When amorphous As19Ge6Se75 is calculated with r2SCAN+rVV10 (remark: a learned potential made the glass), the vibrational entropy at room temperature is 5.12 k_B per atom and the energy of zero-point motion is 26.0 meV atom⁻¹.

We ran r²SCAN on Fe<sub>84</sub>Co<sub>5</sub>B<sub>11</sub> glass (at.%) (remark: a learned potential made the glass) and found that its vibrational entropy at room temperature is 3.26 k_B per atom and its energy of zero-point motion is 43.3 meV atom⁻¹.

When Zr<sub>54</sub>Ni<sub>46</sub> glass (at.%) is calculated with r²SCAN (remark: a learned potential made the glass), the vibrational entropy at room temperature is 4.37 k_B per atom and the energy of zero-point motion is 27.7 meV atom⁻¹.

We ran r2SCAN+rVV10 on amorphous BaO–B<sub>2</sub>O<sub>3</sub>–SiO<sub>2</sub> (48.2 mol% BaO, 20.5 mol% B<sub>2</sub>O<sub>3</sub>, 31.3 mol% SiO<sub>2</sub>) (remark: a learned potential made the glass) and found that its vibrational entropy at room temperature is 2.48 k_B per atom and its energy of zero-point motion is 90.3 meV atom⁻¹.

When Co<sub>64</sub>Mo<sub>9</sub>B<sub>27</sub> glass (at.%) is calculated with r²SCAN (remark: a learned potential made the glass), the vibrational entropy at room temperature is 2.84 k_B per atom and the energy of zero-point motion is 53.0 meV atom⁻¹.

We ran r2SCAN+rVV10 on amorphous ZrO<sub>2</sub>–TiO<sub>2</sub>–HfO<sub>2</sub> (67 mol% ZrO<sub>2</sub>, 21 mol% TiO<sub>2</sub>, 12 mol% HfO<sub>2</sub>) (remark: a learned potential made the glass) and found that its vibrational entropy at room temperature is 2.23 k_B per atom and its energy of zero-point motion is 69.7 meV atom⁻¹.

When amorphous Ge<sub>40</sub>Te<sub>37</sub>S<sub>23</sub> (at.%) is calculated with r2SCAN+rVV10 (remark: a learned potential made the glass), the vibrational entropy at room temperature is 4.88 k_B per atom and the energy of zero-point motion is 27.7 meV atom⁻¹.

We ran r2SCAN+rVV10 on amorphous Ta<sub>2</sub>O<sub>5</sub>–Ga<sub>2</sub>O<sub>3</sub>–Bi<sub>2</sub>O<sub>3</sub> (52 mol% Ta<sub>2</sub>O<sub>5</sub>, 26 mol% Ga<sub>2</sub>O<sub>3</sub>, 22 mol% Bi<sub>2</sub>O<sub>3</sub>) (remark: a learned potential made the glass) and found that its vibrational entropy at room temperature is 2.65 k_B per atom and its energy of zero-point motion is 67.4 meV atom⁻¹.

When amorphous TiO<sub>2</sub>–Nb<sub>2</sub>O<sub>5</sub>–Lu<sub>2</sub>O<sub>3</sub> (76.5 mol% TiO<sub>2</sub>, 14.8 mol% Nb<sub>2</sub>O<sub>5</sub>, 8.6 mol% Lu<sub>2</sub>O<sub>3</sub>) is calculated with r2SCAN+rVV10 (remark: a learned potential made the glass), the vibrational entropy at room temperature is 2.20 k_B per atom and the energy of zero-point motion is 72.5 meV atom⁻¹.

We ran r2SCAN+rVV10 on amorphous Sb31Ge22Se47 (remark: a learned potential made the glass) and found that its vibrational entropy at room temperature is 5.15 k_B per atom and its energy of zero-point motion is 24.0 meV atom⁻¹.

We ran r²SCAN on amorphous Fe61Co19Zr14B6 (remark: a learned potential made the glass) and found that its vibrational entropy at room temperature is 3.61 k_B per atom and its energy of zero-point motion is 37.7 meV atom⁻¹.

When amorphous Ge<sub>37</sub>Te<sub>63</sub> (at.%) is calculated with r2SCAN+rVV10 (remark: a learned potential made the glass), the vibrational entropy at room temperature is 5.63 k_B per atom and the energy of zero-point motion is 20.3 meV atom⁻¹.

We ran r2SCAN+rVV10 on amorphous Zr<sub>0.67</sub>Al<sub>0.33</sub>O<sub>0.75</sub>N<sub>0.72</sub> (remark: a learned potential made the glass) and found that its vibrational entropy at room temperature is 2.06 k_B per atom and its energy of zero-point motion is 75.6 meV atom⁻¹.

We ran r2SCAN+rVV10 on amorphous SiO<sub>2</sub>–Al<sub>2</sub>O<sub>3</sub>–GeO<sub>2</sub>–B<sub>2</sub>O<sub>3</sub> (49.4 mol% SiO<sub>2</sub>, 15.4 mol% Al<sub>2</sub>O<sub>3</sub>, 27.2 mol% GeO<sub>2</sub>, 8 mol% B<sub>2</sub>O<sub>3</sub>) (remark: a learned potential made the glass; the cells have voids) and found that its vibrational entropy at room temperature is 1.85 k_B per atom and its energy of zero-point motion is 98.2 meV atom⁻¹.

When amorphous In95Al5 oxide is calculated with r2SCAN+rVV10 (remark: a learned potential made the glass), the vibrational entropy at room temperature is 2.68 k_B per atom and the energy of zero-point motion is 61.1 meV atom⁻¹.

We ran r2SCAN+rVV10 on amorphous TiO<sub>2</sub>-ZrO<sub>2</sub> (molar ratio 80:20) (remark: a learned potential made the glass) and found that its vibrational entropy at room temperature is 2.07 k_B per atom and its energy of zero-point motion is 73.8 meV atom⁻¹.

When amorphous Ni72N28 is calculated with r²SCAN (remark: a learned potential made the glass), the vibrational entropy at room temperature is 3.09 k_B per atom and the energy of zero-point motion is 52.6 meV atom⁻¹.

We ran r2SCAN+rVV10 on amorphous Ge21P9Se70 (remark: a learned potential made the glass) and found that its vibrational entropy at room temperature is 4.74 k_B per atom and its energy of zero-point motion is 30.2 meV atom⁻¹.

We ran r2SCAN+rVV10 on amorphous Al<sub>2</sub>O<sub>3</sub>–MgO (57.5 mol% Al<sub>2</sub>O<sub>3</sub>, 42.5 mol% MgO) (remark: a learned potential made the glass) and found that its vibrational entropy at room temperature is 1.68 k_B per atom and its energy of zero-point motion is 87.3 meV atom⁻¹.

We ran r2SCAN+rVV10 on amorphous C<sub>85</sub>H<sub>5</sub>Si<sub>10</sub> (mass density 2.803 g cm⁻³) (remark: a learned potential made the glass) and found that its vibrational entropy at room temperature is 0.676 k_B per atom and its energy of zero-point motion is 160 meV atom⁻¹.

We ran r2SCAN+rVV10 on amorphous Si64N36 at 2.818 g/cm³ (remark: a learned potential made the glass) and found that its vibrational entropy at room temperature is 1.65 k_B per atom and its energy of zero-point motion is 90.7 meV atom⁻¹.

When amorphous In<sub>2</sub>O<sub>3</sub>-ZnO (molar ratio 65.3:34.7) is calculated with r2SCAN+rVV10 (remark: a learned potential made the glass), the vibrational entropy at room temperature is 2.72 k_B per atom and the energy of zero-point motion is 59.0 meV atom⁻¹.

We ran r2SCAN+rVV10 on amorphous Sb48Te52 (remark: a learned potential made the glass) and found that its vibrational entropy at room temperature is 6.09 k_B per atom and its energy of zero-point motion is 16.8 meV atom⁻¹.

When amorphous SiO<sub>2</sub>–MgO–Y<sub>2</sub>O<sub>3</sub> (59.6 mol% SiO<sub>2</sub>, 34 mol% MgO, 6.4 mol% Y<sub>2</sub>O<sub>3</sub>) is calculated with r2SCAN+rVV10 (remark: a learned potential made the glass), the vibrational entropy at room temperature is 1.86 k_B per atom and the energy of zero-point motion is 91.4 meV atom⁻¹.

We ran r2SCAN+rVV10 on amorphous Ge<sub>40</sub>Sb<sub>14</sub>Te<sub>46</sub> (at.%) (remark: a learned potential made the glass) and found that its vibrational entropy at room temperature is 5.51 k_B per atom and its energy of zero-point motion is 20.8 meV atom⁻¹.

We ran r2SCAN+rVV10 on amorphous Al<sub>0.53</sub>Hf<sub>0.47</sub>O<sub>0.83</sub>N<sub>0.6</sub> (remark: a learned potential made the glass) and found that its vibrational entropy at room temperature is 2.02 k_B per atom and its energy of zero-point motion is 79.6 meV atom⁻¹.

We ran r2SCAN+rVV10 on amorphous Si<sub>62</sub>N<sub>38</sub> (mass density 2.332 g cm⁻³) (remark: a learned potential made the glass) and found that its vibrational entropy at room temperature is 1.68 k_B per atom and its energy of zero-point motion is 88.2 meV atom⁻¹.

When Co<sub>79</sub>Zr<sub>13</sub>Si<sub>8</sub> glass (at.%) is calculated with r²SCAN (remark: a learned potential made the glass), the vibrational entropy at room temperature is 3.66 k_B per atom and the energy of zero-point motion is 35.9 meV atom⁻¹.

We ran r2SCAN+rVV10 on amorphous HfO<sub>2</sub>–Y<sub>2</sub>O<sub>3</sub>–La<sub>2</sub>O<sub>3</sub>–Al<sub>2</sub>O<sub>3</sub> (64.9 mol% HfO<sub>2</sub>, 16.9 mol% Y<sub>2</sub>O<sub>3</sub>, 12.2 mol% La<sub>2</sub>O<sub>3</sub>, 6.1 mol% Al<sub>2</sub>O<sub>3</sub>) (remark: a learned potential made the glass) and found that its vibrational entropy at room temperature is 2.55 k_B per atom and its energy of zero-point motion is 64.1 meV atom⁻¹.

When amorphous Si<sub>0.55</sub>B<sub>0.23</sub>Al<sub>0.22</sub>O<sub>0.71</sub>N<sub>0.71</sub> is calculated with r2SCAN+rVV10 (remark: a learned potential made the glass), the vibrational entropy at room temperature is 1.37 k_B per atom and the energy of zero-point motion is 111 meV atom⁻¹.

When amorphous Si<sub>0.69</sub>Al<sub>0.31</sub>O<sub>0.74</sub>N<sub>0.74</sub> is calculated with r2SCAN+rVV10 (remark: a learned potential made the glass), the vibrational entropy at room temperature is 1.41 k_B per atom and the energy of zero-point motion is 104 meV atom⁻¹.

When amorphous Hf<sub>0.73</sub>Ba<sub>0.27</sub>O<sub>0.71</sub>N<sub>0.68</sub> is calculated with r2SCAN+rVV10 (remark: a learned potential made the glass), the vibrational entropy at room temperature is 2.90 k_B per atom and the energy of zero-point motion is 60.6 meV atom⁻¹.